DFT results

Within r2SCAN+rVV10, a film of orthorhombic HfSi(001) on tetragonal ZnF2(100) is found to have a shortest distance across of 1.98 Å and an interface dipole of -1.35 eV.

a film of hexagonal MnSb(10-11) on tetragonal Nd2O2Te(101) was studied in r2SCAN+rVV10, where its shortest distance across equals 2.00 Å and its interface dipole equals 1.95 eV.

Fd-3m ZnFe2O4(100) on R-3 Ba2BiSbO6(01-12), fit 2 was studied in r2SCAN+rVV10, where its shortest distance across equals 1.89 Å.